[r2SCAN] Cr5CsS8 (space group No. 12): cell volume V (Z = 2) = 540.7 Å³